Computed values

Th3AmO8 in R-3m, rhombohedral was studied in r2SCAN, where its nearest neighbours (Am–O) equals 2.28 Å and its nearest neighbours (Th–O) equals 2.37 Å.
Cs2CdSnF6 in P4/mmm was studied in r2SCAN, where its nearest neighbours (Cd–F) equals 2.19 Å, its nearest neighbours (Sn–F) equals 2.31 Å and its nearest neighbours (Cs–F) equals 3.18 Å.
Within r2SCAN, Na2MnVSe4 in P2/m is found to have a nearest neighbours (Mn–Se) of 2.59 Å, a nearest neighbours (V–Se) of 2.59 Å and a nearest neighbours (Na–Se) of 2.93 Å.
Within r2SCAN, Sc3Ni2Ru in P4/mmm is found to have a nearest neighbours (Sc–Ni) of 2.71 Å and a nearest neighbours (Sc–Ru) of 2.74 Å.
Within r2SCAN+U, Pu2TeF4 in R-3m, rhombohedral is found to have a nearest neighbours (Pu–F) of 2.37 Å and a nearest neighbours (Pu–Te) of 3.31 Å.
BaCuZn4 in C2/m, monoclinic was studied in r2SCAN, where its nearest neighbours (Cu–Zn) equals 2.41 Å and its nearest neighbours (Ba–Zn) equals 3.34 Å.
CsScGe2Br8 in P-3, trigonal was studied in r2SCAN+rVV10, where its nearest neighbours (Ge–Br) equals 2.42 Å, its nearest neighbours (Sc–Br) equals 2.64 Å and its nearest neighbours (Cs–Br) equals 3.68 Å.
ordered Zr0.25Ti0.75V2 in Cm, monoclinic was studied in r2SCAN, where its nearest neighbours (V–V) equals 2.41 Å, its nearest neighbours (Ti–V) equals 2.82 Å and its nearest neighbours (Zr–V) equals 2.91 Å.
LaMnCuGe2 in I-4m2, tetragonal was studied in r2SCAN, where its nearest neighbours (Cu–Ge) equals 2.51 Å, its nearest neighbours (Mn–Ge) equals 2.51 Å and its nearest neighbours (La–Ge) equals 3.26 Å.
Within r2SCAN, LaNi3Si2 in P6_3/mmc, hexagonal is found to have a nearest neighbours (Ni–Si) of 2.29 Å, a nearest neighbours (Ni–Ni) of 2.50 Å and a nearest neighbours (La–Si) of 3.14 Å.
Within r2SCAN, Zr5Zn3 in I4/mcm is found to have a nearest neighbours (Zn–Zn) of 2.62 Å, a nearest neighbours (Zr–Zr) of 2.62 Å and a nearest neighbours (Zr–Zn) of 2.86 Å.
Ca4Ag2Sn in R-3m, rhombohedral was studied in r2SCAN, where its nearest neighbours (Ca–Ag) equals 3.16 Å and its nearest neighbours (Ca–Sn) equals 3.25 Å.
BaRuZn3 in Pm-3m, cubic was studied in r2SCAN, where its nearest neighbours (Ru–Zn) equals 2.43 Å and its nearest neighbours (Ba–Zn) equals 3.44 Å.
LaMnSi2 in Cmcm was studied in r2SCAN, where its nearest neighbours (Si–Si) equals 2.39 Å, its nearest neighbours (Mn–Si) equals 2.50 Å and its nearest neighbours (La–Si) equals 3.17 Å.
Within r2SCAN, Zr4AuC2As in P-6m2 is found to have a nearest neighbours (Zr–C) of 2.35 Å, a nearest neighbours (Zr–As) of 2.74 Å and a nearest neighbours (Zr–Au) of 2.92 Å.
La5As4S in I4/mmm, tetragonal was studied in r2SCAN+rVV10, where its nearest neighbours (La–As) equals 2.99 Å and its nearest neighbours (La–S) equals 3.05 Å.
Within r2SCAN+rVV10, K2SeBr4 in I4/mmm, tetragonal is found to have a nearest neighbours (Se–Br) of 2.61 Å and a nearest neighbours (K–Br) of 3.37 Å.
Within r2SCAN, Gd3Cu4Sn4 in Immm, orthorhombic is found to have a nearest neighbours (Cu–Cu) of 2.56 Å, a nearest neighbours (Cu–Sn) of 2.62 Å and a nearest neighbours (Gd–Sn) of 3.05 Å.
Within r2SCAN+rVV10, NiTa4S8 in P-3m1, trigonal is found to have a nearest neighbours (Ni–S) of 2.37 Å and a nearest neighbours (Ta–S) of 2.46 Å.
Within r2SCAN, Mn(H2PO2)2 in R-3, rhombohedral is found to have a nearest neighbours (H–P) of 1.41 Å, a nearest neighbours (P–O) of 1.50 Å and a nearest neighbours (Mn–O) of 2.09 Å.
Within r2SCAN+rVV10, Ta3SeI3Br4 in P3m1, trigonal is found to have a nearest neighbours (Ta–Se) of 2.52 Å, a nearest neighbours (Ta–Br) of 2.56 Å and a nearest neighbours (Ta–I) of 2.87 Å.
Sc2CAs in P63/mmc was studied in r2SCAN, where its nearest neighbours (Sc–C) equals 2.31 Å and its nearest neighbours (Sc–As) equals 2.84 Å.
Within r2SCAN+rVV10, CoSbTe3 in Pnma, orthorhombic is found to have a nearest neighbours (Co–Te) of 2.54 Å and a nearest neighbours (Sb–Te) of 2.86 Å.
La3Rh4In4 in Immm, orthorhombic was studied in r2SCAN, where its nearest neighbours (Rh–In) equals 2.72 Å and its nearest neighbours (La–Rh) equals 3.00 Å.
Within r2SCAN, FePt2 in P-62m is found to have a nearest neighbours (Fe–Pt) of 2.59 Å.
Y6SiSe5 in C2/m, monoclinic was studied in r2SCAN, where its nearest neighbours (Y–Si) equals 2.77 Å and its nearest neighbours (Y–Se) equals 2.89 Å.
Within r2SCAN, PbGe2O6 in P-31m is found to have a nearest neighbours (Ge–O) of 1.88 Å and a nearest neighbours (Pb–O) of 2.20 Å.
Within r2SCAN, Ba2Pt in P4_2/mnm, tetragonal is found to have a nearest neighbours (Ba–Pt) of 3.15 Å.
NiH3IO6·6H2O in Pc, monoclinic was studied in r2SCAN+rVV10, where its nearest neighbours (H–O) equals 0.98 Å, its nearest neighbours (I–O) equals 1.81 Å and its nearest neighbours (Ni–O) equals 2.01 Å.
Within r2SCAN, FeRh6Ga5 in Cmmm, orthorhombic is found to have a nearest neighbours (Rh–Ga) of 2.57 Å and a nearest neighbours (Fe–Rh) of 2.60 Å.
Within r2SCAN+rVV10, InCmCl6 in C2, monoclinic is found to have a nearest neighbours (In–Cl) of 2.52 Å and a nearest neighbours (Cm–Cl) of 2.71 Å.
Within r2SCAN, TiPdAgIn in F-43m, cubic is found to have a nearest neighbours (Pd–In) of 2.81 Å and a nearest neighbours (Ti–Ag) of 2.81 Å.